Simulation summary

Compound & Space group & Method & AFQMC cohesive energy [eV atom⁻¹] & Relative correlation contribution to the cohesive energy [%] \\
\hline
MoAgAsS & Pmn21 & AFQMC on cohesion (with the RPA's size correction) & 4.29 & 82 \\
GeBO2 & C2 & AFQMC on cohesion (with the RPA's size correction) & 5.67 & 31 \\
CuGeON & Pmc21 & AFQMC on cohesion (with the RPA's size correction) & 4.459 & 50 \\
Mg2Ge2AsP3 & C2 & AFQMC on cohesion (with the RPA's size correction) & 3.47 & 46.9 \\